- C₈H₉N₃S (P2₁): r2SCAN+rVV10 main component V_zz of the EFG tensor at S 17.4 ×10²¹ V/m², EFG asymmetry parameter η at the S site 0.95, magnitude of the S quadrupole coupling constant 29.2 MHz, highest pure quadrupole resonance frequency of sulfur 16.6 MHz
- La₂PtAg (P2₁/m): r²SCAN main component V_zz of the EFG tensor at Ag 8.81 ×10²¹ V/m², EFG asymmetry parameter η at the Ag site 0.21
- RuNb₄S₈ (P6₃/mmc): r²SCAN main component V_zz of the EFG tensor at Ru 7.29 ×10²¹ V/m², EFG asymmetry parameter η at the Ru site 0.00, magnitude of the Ru quadrupole coupling constant 81.1 MHz, highest pure quadrupole resonance frequency of ruthenium 24.3 MHz
- Hf₂Ta₃Ir (P6₃/mmc): r²SCAN main component V_zz of the EFG tensor at Hf -12.6 ×10²¹ V/m², EFG asymmetry parameter η at the Hf site 0.00, magnitude of the Hf quadrupole coupling constant 1026 MHz, highest pure quadrupole resonance frequency of hafnium 220 MHz, main component V_zz of the EFG tensor at Ta 8.66 ×10²¹ V/m²
- Y₂Pd₂Sn (C2/c): r²SCAN main component V_zz of the EFG tensor at Y 3.43 ×10²¹ V/m², EFG asymmetry parameter η at the Y site 0.15, main component V_zz of the EFG tensor at Pd 16.9 ×10²¹ V/m², EFG asymmetry parameter η at the Pd site 0.03, magnitude of the Pd quadrupole coupling constant 270 MHz, highest pure quadrupole resonance frequency of palladium 81.0 MHz
- Sc₄RuPd (P4/mmm): r²SCAN main component V_zz of the EFG tensor at Ru 3.94 ×10²¹ V/m², EFG asymmetry parameter η at the Ru site 0.00, magnitude of the Ru quadrupole coupling constant 43.9 MHz, highest pure quadrupole resonance frequency of ruthenium 13.2 MHz, main component V_zz of the EFG tensor at Pd -2.34 ×10²¹ V/m², EFG asymmetry parameter η at the Pd site 0.00
- AlPoAt (P2₁/c): r2SCAN+rVV10 main component V_zz of the EFG tensor at Al -0.58 ×10²¹ V/m², EFG asymmetry parameter η at the Al site 0.81, magnitude of the Al quadrupole coupling constant 2.05 MHz, highest pure quadrupole resonance frequency of aluminum 0.558 MHz, main component V_zz of the EFG tensor at Po -25.5 ×10²¹ V/m², EFG asymmetry parameter η at the Po site 0.66
- NbNi₄Zn₅ (P4/mmm): r²SCAN main component V_zz of the EFG tensor at Nb 6.77 ×10²¹ V/m², EFG asymmetry parameter η at the Nb site 0.00, magnitude of the Nb quadrupole coupling constant 52.4 MHz, highest pure quadrupole resonance frequency of niobium 8.73 MHz
- Pd₄AuSe (C2/c): r²SCAN main component V_zz of the EFG tensor at Se -3.59 ×10²¹ V/m², EFG asymmetry parameter η at the Se site 0.69
- V₂WCr₆ (R3̄): r²SCAN main component V_zz of the EFG tensor at Cr -0.59 ×10²¹ V/m², EFG asymmetry parameter η at the Cr site 0.51, magnitude of the Cr quadrupole coupling constant 2.15 MHz, highest pure quadrupole resonance frequency of chromium 1.12 MHz
- LaYRh (P2₁/c): r²SCAN main component V_zz of the EFG tensor at Rh -6.38 ×10²¹ V/m², EFG asymmetry parameter η at the Rh site 0.45
- K₂Cd(SeO₄)₂·2H₂O (P1̄): r²SCAN main component V_zz of the EFG tensor at Cd -2.42 ×10²¹ V/m², EFG asymmetry parameter η at the Cd site 0.69
- TaNb₂S₆ (C2/m): r2SCAN+rVV10 main component V_zz of the EFG tensor at Ta -15.0 ×10²¹ V/m², EFG asymmetry parameter η at the Ta site 0.16, magnitude of the Ta quadrupole coupling constant 1153 MHz, highest pure quadrupole resonance frequency of tantalum 246 MHz, main component V_zz of the EFG tensor at Nb -6.21 ×10²¹ V/m², EFG asymmetry parameter η at the Nb site 0.23
- Hf₂NiIr₃Si₄ (P4̄m2): r²SCAN main component V_zz of the EFG tensor at Hf 13.3 ×10²¹ V/m², EFG asymmetry parameter η at the Hf site 0.05, magnitude of the Hf quadrupole coupling constant 1082 MHz, highest pure quadrupole resonance frequency of hafnium 232 MHz, main component V_zz of the EFG tensor at Ni -2.41 ×10²¹ V/m², EFG asymmetry parameter η at the Ni site 0.00
- YPdGa₂Al (I4̄m2): r²SCAN main component V_zz of the EFG tensor at Y 3.02 ×10²¹ V/m², EFG asymmetry parameter η at the Y site 0.00, main component V_zz of the EFG tensor at Pd -2.32 ×10²¹ V/m², EFG asymmetry parameter η at the Pd site 0.00, magnitude of the Pd quadrupole coupling constant 37.1 MHz, highest pure quadrupole resonance frequency of palladium 11.1 MHz
- Ba2Sr5Sb3O2 (I4/mmm): r2SCAN+rVV10 main component V_zz of the EFG tensor at Ba 4.95 ×10²¹ V/m², EFG asymmetry parameter η at the Ba site 0.00, magnitude of the Ba quadrupole coupling constant 28.2 MHz, highest pure quadrupole resonance frequency of barium 14.1 MHz, main component V_zz of the EFG tensor at O 0.86 ×10²¹ V/m², EFG asymmetry parameter η at the O site 0.00